Within RPBE, the (100) face of normal spinel zinc ferrite is found to have a H2O adsorption energy (RPBE) of -0.55 eV, a NH3 adsorption energy (RPBE) of -0.63 eV and a ΔE_H2O* − ΔE_NH3* calculated with RPBE of 0.08 eV.